First-principles data

MnVI$_6$ (C2/m) / r²SCAN+U+rVV10 / Mn 3d orbital occupancy per atom: 5.3 / centre of gravity of the occupied Mn 3d states with respect to the Fermi energy: -4.03 eV / V 3d orbital occupancy per atom: 3.6 / centre of gravity of the occupied V 3d states with respect to the Fermi energy: -1.77 eV / I 5p orbital occupancy per atom: 5.3 / centre of gravity of the occupied I 5p states with respect to the Fermi energy: -1.90 eV
stannite Ag$_2$CdSnSe$_4$, substitutional Cl on the Se site, 1 in 20 / PET-OMat-S+D3(BJ) (machine-learned potential) / substitution energy E$_{sub}$: -0.5 eV
HfNb$_3$O$_6$ (R$\bar{3}$) / MACE-MPA-0 (machine-learned potential) / elastic modulus C$_{44}$: 61.95 GPa / Poisson's ratio (Voigt–Reuss–Hill average): 0.328 / polycrystalline longitudinal sound velocity: 5.602 km s⁻¹ / isotropic aggregate V$_S$: 2.832 km s⁻¹ / Debye temperature (elastic): 388.8 K
YIrGe$_2$ (Immm) / HSE06 + SOC / Seebeck coefficient at zero doping and 300 K with 1/τ(E) ∝ DOS(E): -15 μV K⁻¹ / Seebeck coefficient at zero doping and 600 K with 1/τ(E) ∝ DOS(E): -15 μV K⁻¹ / Seebeck coefficient at zero doping and 900 K with 1/τ(E) ∝ DOS(E): -13 μV K⁻¹
CoAuSn$_4$ (P4/mmm) / GGA-PBEsol / softest optical mode frequency at q = 0 (negative if unstable): 62.23 1/cm / phonon-limited basal-plane resistivity at 300 K: 17.72 μΩ cm / ρ$_c$ (phonon-limited, 300 K): 16.66 μΩ cm / total EPC strength λ: 0.337 / average distance an electron travels between collisions at 300 K: 9.091 nm
Hf2IrGa2 (P4/mnc) / r²SCAN / real part of the dielectric function at 633 nm: 8.3 / imaginary part of the dielectric constant at a wavelength of 633 nm: 23
ThSe$_2$Cl$_2$ (C2/m), two-dimensional crystal, 1 layer / r²SCAN+D3(BJ) / formation energy from the elements: -1.8 eV/atom
Sr2VN3 (Cmcm) / r²SCAN / bulk modulus K: 95 GPa
Ni$_2$RhTe$_4$ (Imma) / r²SCAN / Fermi-level DOS projected onto Ni 3d orbitals (per eV per Ni atom): 0.60 / Fermi-level DOS projected onto Rh 4d orbitals (per eV per Rh atom): 0.32 / Fermi-level DOS projected onto Te 5s orbitals (per eV per Te atom): 0.023 / Fermi-level DOS projected onto Te 5p orbitals (per eV per Te atom): 0.46
Ba2Ho(BO3)2Cl (P21/m), Mg on Ho's site / DD-RSH-CAM (remark: further charges may be stable; 4f levels left out) / ε(0/-) − E$_v$: 2.25 eV / E$_c$ − ε(0/-): 5.54 eV
AlNbO4 (F-43m) / HSE06 / calculated min. direct gap: 6.607 eV
Ge7Si9 (Pm), electrons / HSE06 + SOC / thermopower at 900 K for a doping level of 1e+18 cm⁻³: -584 μV K⁻¹ / thermopower at 900 K for a doping level of 1e+19 cm⁻³: -442 μV K⁻¹ / thermopower at 900 K for a doping level of 1e+20 cm⁻³: -254 μV K⁻¹ / thermopower at 900 K for a doping level of 1e+21 cm⁻³: -104 μV K⁻¹
C$_{16}$H$_{18}$Cu$_3$N$_2$O$_{18}$P$_4$ (P$\bar{1}$) / r²SCAN+rVV10 / electron effective mass for density of states calculations: 17 mₑ / CB effective density of states at 300 K: 1.8e+21 cm⁻³ / energy difference from the first conduction band to the next with the same spin: 0.00 eV / effective hole mass for density of states calculations: 19 mₑ / effective DOS N$_v$ (T = 300 K): 2.1e+21 cm⁻³ / energy separation to the next valence band of the same spin: 0.00 eV
YNi2SbO6 (R3) / r²SCAN+U / total magnetic moment per atom: 0.0 Bohr magnetons per atom
GdThPd$_2$ (Amm2) / r²SCAN / absorption cross section per particle volume (C$_{abs}$/V) for a small sphere immersed in water, 400 to 700 nm: 19 μm²/μm³ / absorption cross section per particle volume (C$_{abs}$/V) for a small sphere immersed in water, 700 to 1350 nm: 7.2 μm²/μm³
MgPdSn (P$\bar{6}$2m) / r²SCAN / formation energy from the elements: -0.5 eV/atom
GaAl2BN4 (Pc) / r²SCAN / mass per unit volume: 3.91 g/cc / energy above the lowest-energy combination of other phases: 79 meV atom⁻¹ / cohesive energy per atom: 5.67 eV/atom / D(E$_F$): 0.03 per eV per atom
ZnInGaO$_4$ (indium gallium zinc oxide) (Cmcm), In antisite on the Zn site, in the growth that favours it most / r²SCAN with HSE06 band edges (remark: further charges may be stable) / defect formation energy at mid-gap: -0.77 eV
Ag25Bi3O18 (P-3), Bi vacancy, site 1b at 0 0 0.5 / r²SCAN with HSE06 band edges (remark: further charges may be stable) / ε(+/-) − E$_v$: 0.86 eV / E$_c$ − ε(+/-): 0.23 eV
Co$_{24}$Ni$_5$ (I$\bar{4}$3m) / r²SCAN / normalized volume derivative of the magnetic moment, (V/M)(dM/dV): 0.63 / K: 208 GPa
CsAl(NH$_2$)$_4$ (P4/n) / r²SCAN and r²SCAN+rVV10 / static relative permittivity: 9
C49-TiSi$_2$(010) contact on Si$_{0.5}$Ge$_{0.5}$(001) with C at the Ge or Si site of the interface, 1.62×10¹⁴ per cm² / HSE06 (remark: another sort of site lies lower; a lone dopant may differ; an idealized interface; the same calculation in r2SCAN failed its lab check) / dopant energy at the interface relative to that in bulk Si$_{0.5}$Ge$_{0.5}$: -0.75 eV / interface segregation energy relative to bulk C49-TiSi$_2$: -0.80 eV / partition energy between C49-TiSi$_2$ and Si$_{0.5}$Ge$_{0.5}$ (E in C49-TiSi$_2$ minus E in Si$_{0.5}$Ge$_{0.5}$): 0.05 eV / ΔΦ$_{Bn}$ (doped − undoped): -0.02 eV
Al6N5P (P31m), -2.4% biaxial strain in the (0001) plane / GGA-PBEsol / softest optical mode frequency at q = 0 (negative if unstable): 189.6 1/cm / average lattice thermal conductivity at 300 K: 79.87 W/m-K / basal-plane (⊥ c) lattice thermal conductivity at T = 300 K: 78.32 W/m-K / phonon thermal conductivity along the c-axis at 300 K: 82.98 W/m-K / mean κ$_{lat}$ of the monoisotopic crystal at T = 300 K: 79.90 W/m-K
SrLaZn$_4$ (Pmmm) / r²SCAN / absorption cross section per particle volume (C$_{abs}$/V) for a small sphere immersed in water, 400 to 700 nm: 39 μm²/μm³ / absorption cross section per particle volume (C$_{abs}$/V) for a small sphere immersed in water, 700 to 1350 nm: 4.3 μm²/μm³
YRhZn$_3$ (P2$_1$/m) / r²SCAN / Fermi-level DOS projected onto Y 4d orbitals (per eV per Y atom): 0.75 / Fermi-level DOS projected onto Rh 4d orbitals (per eV per Rh atom): 0.38 / Fermi-level DOS projected onto Zn 3d orbitals (per eV per Zn atom): 0.009
LiInO$_2$ (lithium indium oxide) (R3m) / r²SCAN / mass per unit volume: 5.553 g/cc / mean nearest-neighbour distance: 2.193 angstrom / a-axis length: 3.157 angstrom / unit cell dimension c: 15.98 angstrom / avg. NN distance at the Li site (6 neighbors): 2.331 angstrom
C6H8CoO4 (C2/c) / r²SCAN+rVV10 / formation energy from the elements: -0.6 eV/atom
Sc$_4$PtAu$_3$ (Pmmm) / r²SCAN / Fermi-level DOS projected onto Sc 3d orbitals (per eV per Sc atom): 0.73 / Fermi-level DOS projected onto Pt 5d orbitals (per eV per Pt atom): 0.22 / Fermi-level DOS projected onto Au 5d orbitals (per eV per Au atom): 0.10
epsilon carbide (Fe$_3$C) / r²SCAN / largest local moment: 2.32 μB / magnetization: 2.00 T / abs(P(E$_F$)): 45 % / lowest energy among non-FM spin configurations, referenced to FM: 25 meV per magnetic atom; vs experiment: Fe3C (Pnma): saturation magnetisation 1.5 T
YC (yttrium monocarbide) (C2/m) / r²SCAN+rVV10 / bulk modulus K: 68 GPa
In$_5$N$_3$As$_2$ (C2) / r²SCAN (remark: without LO-TO splitting) / top zone-centre optical mode: 514 1/cm
Fr$_5$HBr$_4$ (I4/m) / DD-r²SCANH+SOC / calculated min. direct gap: 5.439 eV